formula & symmetry & case & method & result & experimental value \\
\hline
Cu$_2$HgS$_2$ & #5 & NM calculation & r²SCAN & density 6.60 g/cm³; cohesive energy 3.03 eV/atom & - \\
silver sulfate (Ag$_2$SO$_4$) & #68 & - & r²SCAN+D4 & density 4.58 g/cm³; energy above competing phases 104 meV/atom & Ag2SO4 (orthorhombic, Fddd): density 5.45 g/cm³ \\
SrBiO2Cl & P4/mmm & - & r²SCAN+rVV10 & density 6.18 g/cm³; energy above competing phases 100 meV/atom; cohesive energy 4.50 eV/atom & - \\
ordered CdBr$_{1.5}$Cl$_{0.5}$ & #42 & - & PBE+D3(BJ) & density 4.291 g/cm³; mean distance to the nearest neighbour 2.564 Å; lattice constant a 8.130 Å; lattice constant b 8.250 Å; lattice constant c 11.54 Å; mean distance from Cl to its 2 nearest neighbours 2.507 Å & - \\
H$_4$NTi$_3$ & #166 & - & r²SCAN & density 4.38 g/cm³; energy above competing phases -21 meV/atom; cohesive energy 4.44 eV/atom; states at Fermi level 0.38 per eV per atom & - \\
CsPbCl3 & Imma & - & r²SCAN+rVV10 & density 4.26 g/cm³; energy above competing phases 14 meV/atom; cohesive energy 3.39 eV/atom & CsPbCl3 (cubic perovskite, Pm-3m): density 4.168 g/cm³ (323 K, X-ray) \\
B1 zirconium nitride & - & biaxially strained by -1% in the (001) plane & PBEsol & density 7.529 g/cm³; mean distance to the nearest neighbour 2.253 Å; shortest distance from Zr to its first shell of neighbours 2.253 Å; longest distance from Zr to its first shell of neighbours 2.285 Å; strain normal to the (001) plane 0.405 % & unstrained ZrN (cubic, Fm-3m): density 7.32 g/cm³ (293 K) \\
I$_{14}$Pb$_6$Si & #148 & - & rev-vdW-DF2 & density 5.80 g/cm³; energy above competing phases 34 meV/atom & - \\
PtS$_4$Tl$_6$Zn$_4$ & #156 & - & r²SCAN & density 8.37 g/cm³; energy above competing phases 128 meV/atom; cohesive energy 2.83 eV/atom; states at Fermi level 0.25 per eV per atom & - \\
C$_2$GdNi & #38 & - & LDA & density 8.46 g/cm³; states at Fermi level 0.36 per eV per atom & - \\
BaCaCl$_2$F$_2$ & #99 & - & r²SCAN+rVV10 & density 3.98 g/cm³; energy above competing phases 61 meV/atom; cohesive energy 5.07 eV/atom & - \\
delafossite silver chromite & - & - & r²SCAN+U & density 6.63 g/cm³; energy above competing phases -78 meV/atom & density 6.85 g/cm³ \\
Cl$_4$CrV & #15 & - & r²SCAN+U & density 2.92 g/cm³ & - \\
ordered BaGe$_{2.5}$Si$_{0.5}$ & #38 & - & r²SCAN+rVV10 & density 5.50 g/cm³; energy above competing phases 103 meV/atom; cohesive energy 4.08 eV/atom; states at Fermi level 0.31 per eV per atom & - \\
Au$_2$RbSi$_2$ & #139 & - & PBEsol & density 8.59 g/cm³; states at Fermi level 0.49 per eV per atom & - \\
CrB-type SrSi & Cmcm & - & r²SCAN & density 3.47 g/cm³; cohesive energy 3.78 eV/atom; states at Fermi level 0.28 per eV per atom & density 3.39 g/cm³ (CrB type (CaSi isotype), single crystal) \\
B$_2$Ir$_3$Na & #191 & - & r²SCAN & density 13.22 g/cm³; states at Fermi level 0.363 per eV per atom & - \\
A15 IrTi$_3$ & #223 & - & PBE & density 8.84 g/cm³; energy above competing phases -36 meV/atom; cohesive energy 6.37 eV/atom; states at Fermi level 1.53 per eV per atom & - \\
Mn$_4$S$_5$Zn & #156 & - & r²SCAN+rVV10 & density 3.57 g/cm³; energy above competing phases 10 meV/atom; cohesive energy 4.16 eV/atom & - \\
rubidium hydride (RbH) & #221 & - & r²SCAN+rVV10 & density 3.26 g/cm³; energy above competing phases 20 meV/atom; cohesive energy 1.84 eV/atom & RbH (Fm-3m): cohesive energy 1.82 eV per atom; RbH (rock salt, Fm-3m): density 2.6 g/cm³ (direct determination) \\
Cr2SbAsO6 & P-3 & - & r²SCAN & density 4.54 g/cm³; energy above competing phases 1 meV/atom; cohesive energy 4.84 eV/atom & - \\
AlNbTc$_2$ & #225 & - & r²SCAN & density 8.73 g/cm³; energy above competing phases 42 meV/atom; cohesive energy 6.05 eV/atom; states at Fermi level 0.90 per eV per atom & - \\
Tl3PO4 & Fm-3m & - & r²SCAN+rVV10 & density 8.22 g/cm³; energy above competing phases 89 meV/atom; cohesive energy 4.36 eV/atom & - \\
Ag$_2$Br$_4$Sr & #97 & - & r²SCAN+rVV10 & density 5.29 g/cm³; energy above competing phases 66 meV/atom; cohesive energy 3.25 eV/atom & - \\
Ru$_2$SbTi & #139 & - & r²SCAN & density 9.98 g/cm³; energy above competing phases 92 meV/atom; cohesive energy 5.43 eV/atom; states at Fermi level 0.40 per eV per atom & - \\
K$_2$SnTe$_4$Zr & #15 & - & r²SCAN+rVV10 & density 4.40 g/cm³; energy above competing phases 67 meV/atom; cohesive energy 3.59 eV/atom & - \\
SnTc$_2$U & #225 & - & PBE & density 12.47 g/cm³; energy above competing phases 28 meV/atom; cohesive energy 5.87 eV/atom; states at Fermi level 1.61 per eV per atom & - \\
Al$_4$Ho$_3$Pt$_4$ & #71 & - & PBE & density 10.95 g/cm³; energy above competing phases 7 meV/atom; states at Fermi level 0.63 per eV per atom & - \\
lutetium oxybromide (LuOBr) & #129 & - & r²SCAN+D4 & density 7.59 g/cm³ & - \\
Al$_4$AuPd & #166 & - & r²SCAN & density 6.46 g/cm³; energy above competing phases 15 meV/atom; cohesive energy 4.21 eV/atom; states at Fermi level 0.34 per eV per atom & - \\
CuMnGa2O5 & C2/m & - & r²SCAN+U & density 5.83 g/cm³; energy above competing phases 86 meV/atom & - \\
L12 TaCo3 & Pm-3m & - & r²SCAN & density 12.54 g/cm³; states at Fermi level 0.67 per eV per atom & density 12.25 g/cm³ (α, Cu3Au type, X-ray density, metastable phase, X-ray diffraction) \\